Simulation summary

magnesium zinc oxide (Mg<sub>2</sub>Zn<sub>3</sub>O<sub>5</sub>) (No. 160) by DFT (PBE) -> cell volume (hexagonal axes, 30 atoms) 369.5 Å³
sodium cadmium fluoride (NaCdF<sub>3</sub>) (No. 161) by r2SCAN meta-GGA -> cell volume (hexagonal axes) 426.0 Å³, number of atoms in the cell 30
TlHF<sub>2</sub> (No. 166) by DFT-LDA -> cell volume (hexagonal axes) 210.4 Å³, number of atoms in the cell 12
magnesium orthosilicate (No. 227) by PET-OMat-S+D3(BJ) (machine-learned potential) -> cell volume (Z = 8) 528.9 Å³, volume per atom 9.445 Å³
Hf<sub>15</sub>TaC<sub>8</sub>N<sub>8</sub> (No. 1) by DFT-LDA -> cell volume (32 atoms) 368.0 Å³, volume per atom 11.50 Å³
Ba<sub>2</sub>AuZn<sub>2</sub> intermetallic (No. 12) by r2SCAN meta-GGA -> cell volume (Z = 4) 618.8 Å³, volume per atom 30.94 Å³
nickel cadmium oxide (NiCdO<sub>4</sub>) (No. 38) by rev-vdW-DF2 -> cell volume (Z = 2) 128.6 Å³, volume per atom 10.72 Å³
Ti<sub>4</sub>NbW<sub>3</sub>Cu<sub>4</sub> intermetallic (No. 2) by DFT (PBEsol) -> cell volume 347.8 Å³, number of atoms in the cell 24
Ga<sub>4</sub>AsP<sub>3</sub> (No. 215) by PET-OMAD-S (machine-learned potential) -> cell volume 165.8 Å³, number of formula units Z 1
iron zinc telluride (FeZnTe<sub>2</sub>) (No. 160) by DFT-LDA (remark: not the ground state) -> cell volume (hexagonal axes, Z = 3) 308.4 Å³
titanium niobium rhodium hydride (TiNbRhH<sub>2</sub>) (No. 129) by r2SCAN meta-GGA -> cell volume 105.3 Å³, number of formula units Z 2
Be<sub>2</sub>Si<sub>2</sub>P<sub>3</sub>Bi (No. 5) by DFT (PBEsol) -> cell volume (16 atoms) 296.9 Å³
RhPd2Au3Be4 (Amm2) by SCAN -> cell volume (20 atoms) 246.0 Å³
CuCd2AlTe4 (I-4) by r2SCAN+rVV10 -> cell volume (16 atoms) 488.6 Å³
LiTiRhSn intermetallic (No. 216) by M06-SX -> cell volume 241.3 Å³, number of formula units Z 4
potassium nitrate (No. 59) by r2SCAN meta-GGA -> cell volume (Z = 2) 135.2 Å³